Computed values

Formula  Space group  Method  Result
ScW$_2$N$_4$  #164  r2SCAN meta-GGA  volume of the unit cell 79.31 Å³; number of atoms in the cell 7
SrRu$_6$As$_4$  #187  DFT (PBE)  cell volume 175.2 Å³; number of atoms in the cell 11; volume per atom 15.93 Å³
RuPt$_5$Al$_6$  #12  r2SCAN meta-GGA  unit cell volume 341.0 Å³; number of formula units Z 2
PtIrNi$_2$Al$_4$  #25  MACE-MPA-0 (machine-learned potential)  unit cell volume (Z = 1) 105.3 Å³
half-Heusler MgCuSb  F-43m  BEEF-vdW  unit cell volume 248.7 Å³; number of formula units Z 4
Al3SbTe3  Pmm2  r2SCAN+D4  unit-cell volume 219.2 Å³; number of atoms in the cell 7
Pb$_4$Hg$_2$Se$_4$TeS  #8  PET-MAD-S 1.6 (machine-learned potential)  conventional cell volume 820.7 Å³; number of formula units Z 2; volume per atom 34.19 Å³
TiOBrF  #63  r2SCAN+rVV10  unit cell volume 288.5 Å³; number of formula units Z 4; volume per atom 18.03 Å³
Sb$_4$Te$_3$Se$_3$  #160  optB86b-vdW  conventional cell volume (hexagonal axes) 896.4 Å³; number of formula units Z 3; volume per atom 29.88 Å³
MgSn2ZnO4  Imm2  SevenNet-l3i5+D3(BJ) (machine-learned potential)  cell volume V 268.3 Å³; number of formula units Z 2
Cu2InAlO4  R-3m  DFT (PBEsol)  volume of the unit cell (hexagonal axes, 24 atoms) 282.3 Å³
MgSnN$_2$  #160  PBE+D3  unit cell volume (hexagonal axes) 170.3 Å³; number of atoms in the cell 12; volume per atom 14.19 Å³
cubic perovskite SrCoO3  Pm-3m  DFT (PBEsol)  conventional cell volume (5 atoms) 53.86 Å³
PtIn  C2/m  r2SCAN meta-GGA  unit-cell volume 377.4 Å³; number of atoms in the cell 20
Mn$_2$Ni$_4$ZnSi  #166  SevenNet-l3i5 (machine-learned potential)  volume of the conventional unit cell (hexagonal axes) 280.8 Å³; number of atoms in the cell 24
LiGaO2  I-42d  HSE06 hybrid DFT  volume of the unit cell (16 atoms) 172.3 Å³